compound, symmetry, system, lab value, theory, remark, result
amorphous Si66Al29Sr5 oxynitride with 10% N, -, -, -, a learned potential, -, density 2.589 g/cm³; number density 73.221 atoms/nm³; mean coordination of the cations 4.207
Dy2O2S, P-3m1, at 600 K, -, r2SCAN, -, lattice thermal conductivity 7.3 W/(m K); isotopically pure lattice thermal conductivity 7.3 W/(m K); lattice thermal conductivity in 100 nm grains 5.0 W/(m K); lattice thermal diffusivity 3.0 mm²/s; isochoric heat capacity 2.42 MJ/(m³ K); heat capacity weighted anharmonic linewidth percent of frequency 2.5
Ir2Mg2B, "Cmmm, No. 65", -, -, r2SCAN, -, permittivity at 633 nm (ε1) 2.3; permittivity at 633 nm (ε2) 14
SnAlTi4N2, "P-6m2, No. 187", -, -, r2SCAN, -, "electrons per atom (filled shells, Sn 5p) 2.8; band centre from the Fermi level (filled shells, Sn 5p) -4.27 eV; electrons per atom (filled shells, N 2p) 4.1; band centre from the Fermi level (filled shells, N 2p) -5.62 eV"
HfZrTi2Ni4Ge4, Pm, +2.25% shear strain between [010] and [001], -, PET-MAD-S 1.6 (machine-learned potential), -, lowest optical phonon at the zone centre (negative if imaginary) 108.5 cm⁻¹
InZn2AgO4, "I-42m, No. 121", -, -, r²SCAN+D4+SOC, -, volume 13.6 Å³ per atom
"SrBiO3(10-1) on AlInAs2(112) [zincblende (110)], fit 4", -, -, -, r²SCAN+rVV10, -, work of separation 1.93 J/m²; shortest distance across 1.74 Å; interface dipole -0.550 eV
wurtzite zinc sulfide, "P63mc, No. 186", -, "band gap = 3.91 eV (2H, 2 K, gap at Gamma)", HSE06, -, theoretical band gap 3.35 eV
CuZnSi2O6, C2/c, -, -, r²SCAN+U, -, largest spin moment within a sphere 0.76 μB
MnBeO2, "I-42d, No. 122", -, -, r²SCAN+U, -, shear modulus 71 GPa; Young's modulus 187 GPa
SrMo3O6(PO4)2, P21/m, "(100) surface, ending in Sr over O, from the bulk band edges", -, HSE06, -, surface electron affinity 2.42 eV
MgScCu2, Fm-3m, -, -, PBEsol, -, elastic constant C44 56.16 GPa; Poisson's ratio (Hill average) 0.301; longitudinal speed of sound in a polycrystal 5.259 km/s; transverse speed of sound in a polycrystal 2.803 km/s; elastic Debye temperature 372.2 K
GaNiY, "P-62m, No. 189", -, -, r2SCAN, -, wavelength (dip in reflectance) 740 nm; reflectance (dip in reflectance) 48 %
GaPt9V2, "P4/mmm, No. 123", -, -, PBEsol+DMFT, -, largest lasting moment of a d shell in the paramagnet 1.084 μB; largest instantaneous moment of a d shell 2.081 μB
Ta3MnSe8, "Imm2, No. 44", -, -, r²SCAN+rVV10, -, states at Fermi level with spin-orbit coupling 0.37 per eV per atom
BiSb3Te6, Cm, holes, -, r²SCAN + SOC, "The undoped crystal's own electrons and holes change the coefficient by 10 μV/K or more up to 10¹⁸ per cm³ at 300 K, up to 10¹⁹ at 600 K and up to 10²⁰ at 900 K, and the second set's often at heavier doping and lower temperature too. Those values hang on the gap, and on giving electrons and holes the same relaxation time. r2SCAN usually makes a gap too narrow. HSE06 gives these bands a gap of 0.12 eV", Seebeck coefficient at 900 K (doping 1e+18 per cm³) 35 μV/K; Seebeck coefficient at 900 K (doping 1e+19 per cm³) 59 μV/K; Seebeck coefficient at 900 K (doping 1e+20 per cm³) 166 μV/K; Seebeck coefficient at 900 K (doping 1e+21 per cm³) 77 μV/K